Calculated properties

At the r2SCAN meta-GGA level, Ta$_3$Sb(PO$_4$)$_6$ in R3 shows a one-dimensional rms displacement of Ta atoms at 0 K of 0.029 Å, a one-dimensional rms displacement of Sb atoms at 0 K of 0.037 Å, a one-dimensional rms displacement of P atoms at 0 K of 0.041 Å and a one-dimensional rms displacement of O atoms at 0 K of 0.063 Å.
At the r2SCAN meta-GGA level, LiCa$_3$RuO$_6$ in R$\bar{3}$c shows a one-dimensional rms displacement of Li atoms at 0 K of 0.097 Å, a one-dimensional rms displacement of Ca atoms at 0 K of 0.047 Å, a one-dimensional rms displacement of Ru atoms at 0 K of 0.031 Å and a one-dimensional rms displacement of O atoms at 0 K of 0.059 Å.